Task: estimate the r2SCAN result for Mn₃GaC₂ (P6₃/mmc).
Answer: R(450 nm) 51 %, R(550 nm) 52 %, R(633 nm) 54 % and R(650 nm) 54 %

Task: estimate the r2SCAN result for TaRh₂ (C2/m).
Answer: R(450 nm) 58 %, R(550 nm) 56 %, R(633 nm) 55 % and R(650 nm) 55 %